Al3 Fe2 Ir1 (110) surface [#123], 4.1 Å thick layer; PBEsol+DMFT; coefficient of the T-linear term in the electronic heat capacity 98.70 mJ/(mol K²)
O1 Ti4 [#221]; PBEsol+DMFT; coefficient of the T-linear term in the electronic heat capacity 11.265 mJ/(mol K²)